DFT results

[HSE06 hybrid DFT] calcite-type GaBO3 [R-3c, rhombohedral], temperature: 300: lattice thermal conductivity (LTC) along the highest-LTC direction, HSE06-BTE, 300 K = 15.81 W m-1 K-1, orientation-averaged phonon thermal conductivity at 300 K excluding phonon-isotope scattering (BTE with the HSE06 hybrid functional) = 15.92 W m-1 K-1, proportion of heat-carrying phonon scattering due to 4-phonon interactions at 300 K (Peierls-Boltzmann equation, HSE06 hybrid functional) = 3.0 %, Λ at κ_cum/κ_L = 0.5 (HSE06 phonon BTE, 300 K) = 34.1 nm, a-axis lattice thermal conductivity at 300 K (BTE, HSE06) = 15.53 W m-1 K-1, phononic thermal conductivity κ_ph parallel to the crystallographic b axis at 300 K from the BTE at the HSE06 level = 15.53 W m-1 K-1